Calculated properties

ZrV2N [P4/nmm] by PBEsol → unit-cell volume (8 atoms) 101.9 Å³
Sc3AlO [Pm-3m] by PBEsol → unit-cell volume 81.58 Å³, number of atoms in the cell 5
alpha-Zr [P63/mmc] by PBE → unit-cell volume 46.77 Å³, number of atoms in the cell 2
FeSi-type rhodium germanide by r2SCAN → unit-cell volume (Z = 4) 118.2 Å³
arsenic(III) oxide [P1] by r2SCAN+D4 → unit-cell volume (20 atoms) 333.4 Å³, volume per atom 16.67 Å³
Ga3AlP4 [Amm2] by PBEsol → unit-cell volume 323.3 Å³, number of formula units Z 2
Hg3Al2S2Br4 [P-1] by r2SCAN+rVV10 → unit-cell volume (11 atoms) 306.1 Å³
ZrMnFe [Imma] by r2SCAN → unit-cell volume 184.0 Å³, number of atoms in the cell 12
Ba2ZrSnO6 [Fm-3m] by rigid-ion Morse (force field) → unit-cell volume 575.8 Å³, number of formula units Z 4
LaNi2SiGe [Fmm2] by PBE → unit-cell volume 344.4 Å³, number of formula units Z 4, volume per atom 17.22 Å³
ordered In0.2Al0.4Ga0.4P0.2As0.8 [Cm] by PBEsol → unit-cell volume (20 atoms) 464.2 Å³
gold by r2SCAN+D3(BJ) → unit-cell volume (4 atoms) 69.01 Å³
SnSi4GeC6 [Cm] by r2SCAN → unit-cell volume 275.6 Å³, number of formula units Z 2, volume per atom 11.48 Å³
ZrNb2C3 [Immm] by r2SCAN → unit-cell volume (12 atoms) 141.5 Å³, volume per atom 11.79 Å³
Fe5O8 [C2/m] by r2SCAN+U → unit-cell volume (Z = 2) 280.5 Å³
MgTiNi2Sb2 [R3m] by r2SCAN → unit-cell volume (hexagonal axes) 317.7 Å³, number of atoms in the cell 18
MnBi2Te4 [R-3m] by PBE+D3(BJ) → unit-cell volume (hexagonal axes, Z = 3) 640.6 Å³
Ta5Ti3Si8 [Cm] by HSE06 → unit-cell volume (Z = 2) 476.1 Å³
SrMn2F6 [P-31m] by HSE06 → unit-cell volume 138.8 Å³, number of atoms in the cell 9
Ba4AsS3 [Pm-3m] by PET-MAD-S 1.6 (machine-learned potential) → unit-cell volume 273.0 Å³, number of atoms in the cell 8
TiPtAg [I4mm] by HISS → unit-cell volume 95.92 Å³, number of atoms in the cell 6
Sc3AgGa2 [P4/mmm] by r2SCAN → unit-cell volume 114.6 Å³, number of atoms in the cell 6
K2AgInCl6 [Fm-3m] by PBEsol → unit-cell volume 1078 Å³, number of atoms in the cell 40
Zr4Fe2Pt2SbAs3 [C2] by PET-MAD-S 1.6 (machine-learned potential) → unit-cell volume (24 atoms) 448.5 Å³
K [Im-3m] by PW91 → unit-cell volume 147.0 Å³, number of atoms in the cell 2, volume per atom 73.51 Å³
Sr2ZrTiO6 [P4/mmm] by PBEsol → unit-cell volume 129.9 Å³, number of formula units Z 1
Ti2CN [R-3m] by r2SCAN → unit-cell volume (hexagonal axes) 117.5 Å³, number of atoms in the cell 12
NaCuAlF6 [P4mm] by r2SCAN → unit-cell volume 111.1 Å³, number of atoms in the cell 9, volume per atom 12.35 Å³
HfRuVN3 [Imm2] by r2SCAN (remark: doubtful: a missing or small moment may come from starting with too little spin, or none) → unit-cell volume (12 atoms) 128.2 Å³, volume per atom 10.69 Å³
Cd4Hg3S6Se [R3m] by r2SCAN → unit-cell volume (hexagonal axes, Z = 3) 1102 Å³, volume per atom 26.23 Å³
Co3Al2Ge2 [Immm] by r2SCAN+rVV10 → unit-cell volume 176.2 Å³, number of atoms in the cell 14, volume per atom 12.58 Å³
Mo2TaNbC4 [Pmmm] by r2SCAN → unit-cell volume 86.21 Å³, number of atoms in the cell 8